DFT results

Calculations on Co3Nb5 (Im-3m) with r2SCAN yield a cell volume V (16 atoms) of 247.2 Å³ and a volume per atom of 15.45 Å³.

With vdW-DF-C09, we obtain for Al2GaLaZn (I4mm) a unit cell volume of 197.0 Å³ and a number of atoms in the cell of 10.

With PBE, we obtain for Hf2N2O (Imm2) a volume of the unit cell (Z = 2) of 204.8 Å³.

With PBE, we obtain for CaGa2Li2 (I4/mmm) a unit-cell volume of 210.3 Å³, a number of atoms in the cell of 10 and a volume per atom of 21.03 Å³.

With PBE+D3(BJ), we obtain for 2H-niobium disulphide a volume of the conventional unit cell of 112.1 Å³, a number of formula units Z of 2 and a volume per atom of 18.69 Å³.

With r2SCAN, we obtain for FHLa2S2 (Ama2) a unit cell volume of 910.0 Å³ and a number of atoms in the cell of 48.

With HISS, we obtain for CrSn3 (I4/mmm) a cell volume (16 atoms) of 387.5 Å³.

With r2SCAN+rVV10, we obtain for NiRb2Te2 (Immm) a unit cell volume of 330.7 Å³, a number of atoms in the cell of 10 and a volume per atom of 33.07 Å³.